Calculated properties

| compound | symmetry | functional | result |
|---|---|---|---|
| Ca₂BiInS₅ | Cmc2₁ | PET-OMat-S (machine-learned potential) | volume of the conventional unit cell 865.5 Å³; number of formula units Z 4 |
| Ca₄LaBiTa₂O₁₂ | P2₁ | r2SCAN | volume of the conventional unit cell 542.8 Å³; number of atoms in the cell 40; volume per atom 13.57 Å³ |
| CdMgSSe | R3m | PET-OMat-S (machine-learned potential) | volume of the conventional unit cell (hexagonal axes) 634.6 Å³; number of formula units Z 6 |
| BaAl4S7 | Pmn21 | r2SCAN | volume of the conventional unit cell 552.2 Å³; number of formula units Z 2 |